We ran DFT (r2SCAN) on Fe3Ge [Pmmn, no. 59] and found that its net moment per formula unit is 7.83 μB.
We ran vdW-DF2 on KRbMnF5 [Pmmm] (remark: another spin order may be lower) and found that its net moment per formula unit is 4.0 μB.